Calculated properties

Within BEEF-vdW, Hg3ZnSe4 (Amm2) is found to have a volume per atom of 31.4 Å3/atom.
Within r2SCAN+rVV10 shifted to the HSE06 gap, ULaPb2S6 (R3) is found to have a computed absorption edge offset above E_g of 0.07 eV, a photon energy at which the direct absorption coefficient reaches 10 μm⁻¹ of 2.61 eV, a coefficient of direct absorption for 589 nm light of 0.00 per μm and an ideal PCE at 0.5 μm absorber thickness (direct transitions only) of 14.8 %.
Within G₀W₀@r2SCAN, TaNb2B6 (P6/mmm) is found to have a G0W0 quasiparticle lifetime of electrons 2 eV above the Fermi level of 7.4 fs, a mean free path for inelastic scattering of 2 eV electrons at the G0W0 level of 5.5 nm, a mean free path for inelastic scattering of 5 eV electrons at the G0W0 level of 1.4 nm, a quasihole lifetime at 2 eV from one-shot GW of 12.6 fs and a G0W0 hole inelastic mean free path at 2 eV of 10.4 nm.
Within r²SCAN, Y6C2NSe3 (C2/m) is found to have a formation energy of -1.61 eV/atom.
PtPdS2 (Pmna) was studied in r²SCAN, where its S-site V_zz equals 3.56 ×10²¹ V/m², its asymmetry parameter of the electric field gradient at S equals 0.03, its magnitude of C_Q(S) equals 5.97 MHz and its highest NQR transition frequency for S equals 2.99 MHz.
Fe3MnCs4O8 (P1) was studied in HSE (remark: the magnetic order is undecided), where its maximum atomic magnetic moment μ_max equals 3.70 Bohr magnetons, its saturation magnetic polarisation J_s equals 0.04 T and its energy of the lowest non-ferromagnetic order relative to the ferromagnetic state equals -203 meV per magnetic atom.
the chromium aluminum carbide (0001)/NdPdBi (110) interface was studied in r2SCAN+rVV10 (remark: this method failed a lab check: work of separation), where its W_sep equals 2.80 J/m^2.
Neutral H(i) in ZnRh2Hf (Fm-3m) (simulation box of 32 atoms) was studied in r²SCAN, where its density of states within about 0.4 eV of the Fermi energy equals 0.315 states/eV per atom.
Au5SnSb2 (P21/m) was studied in r²SCAN, where its free-carrier plasma frequency equals 4.23 eV, its Fermi-surface rms average of v_F equals 6.72 ×10⁵ m/s, its product of electrical resistivity ρ and carrier mean free path λ equals 19.7 ×10⁻¹⁶ Ω m², its minimum unscreened plasma frequency equals 4.00 eV, its largest principal value of ω_p equals 4.59 eV and its best-axis ρλ equals 17.2 ×10⁻¹⁶ Ω m².
Within r2SCAN+rVV10, K3Ce3HfSe8 (R-3m) is found to have an avg. Bader charge (K) of 0.81 e, an avg. Bader charge (Ce) of 1.81 e, an avg. Bader charge (Hf) of 2.14 e and an avg. Bader charge (Se) of -1.25 e.
Within r2SCAN+U, CaNdNiTaO6 (P-1) is found to have a volume per atom of 12.1 Å3/atom.
Within HSE, Ho3Se4O12F (P6_3mc) (remark: 4f levels left out) is found to have a computed band gap E_g of 5.44 eV.
Sn4SbAsTe2 (P2/m) was studied in r2SCAN+rVV10, where its resistivity × MFP, worst axis equals 13.8 ×10⁻¹⁶ Ω m².
Within r2SCAN+U, MnMgBi2O6 (R3) is found to have a shear elastic modulus of 60.6 GPa, an elastic modulus (E) of 155 GPa, a Poisson's ratio of 0.27, a density ρ of 8.24 g/cm³, a B of 111 GPa and an elastic anisotropy (universal index) of 0.52.
PdIBr4 (P-1) was studied in HSE, where its computed band gap E_g equals 1.18 eV.
Within LDA+SOC, NaFr2H3 (I4/mmm) is found to have an elastic constant C33 of 36.48 GPa, an elastic constant C44 of 10.70 GPa, a Poisson's ratio (Voigt–Reuss–Hill average) of 0.186, a polycrystalline longitudinal sound velocity of 2.299 km/s, a speed of sound (shear waves, polycrystal) of 1.428 km/s and a Debye temperature from elastic constants of 162.4 K.
silver bismuth ditelluride (R-3m) was studied in r2SCAN+rVV10, where its CIELAB lightness L* equals 89, its colour parameter a* equals -1, its b* (CIELAB color) equals -2 and its CIELAB chroma C* equals 2.
BiGaIn6 (P4/mmm) was studied in HSE, where its density of states within about 0.4 eV of the Fermi energy equals 0.408 states/eV per atom.
Ti3Zn2O (P4132) was studied in r²SCAN, where its electronic density of states at the Fermi level N(E_F) equals 0.65 per eV per atom.
Pd2Rh2La5 (Cmce) was studied in r²SCAN, where its reflectivity for light of wavelength 450 nm equals 51 %, its reflectivity for light of wavelength 550 nm equals 53 %, its reflectivity for light of wavelength 633 nm equals 54 % and its reflectivity for light of wavelength 650 nm equals 55 %.
Within r²SCAN, Ba3MgPt2O9 (P-3m1) (remark: may be too low, without LO-TO splitting) is found to have a maximum phonon frequency of 712 cm-1.
barium hexafluorotitanate (11-20) on gallium(II) sulfide (0001) was studied in r2SCAN+rVV10 with HSE06 band edges, where its valence band offset ΔE_v (positive if lower in the substrate) equals -4.56 eV and its conduction band offset ΔE_c (positive if lower in the substrate) equals -0.200 eV.
Within r²SCAN, Al4SiO8 (C2/m) is found to have a highest principal lattice thermal conductivity (LTC) at 600 K from an r2SCAN phonon BTE calculation of 18.19 W/m-K.
Within r²SCAN, IrIn2O6 (P4_2/mnm) is found to have a formation energy of -1.28 eV/atom.